Simulation summary

Compound, Space group, Theory, Average Na-site bond length (6 nearest neighbors) [Å]
NaTl2InBr4, P2/m, DFT (r2SCAN), 3.103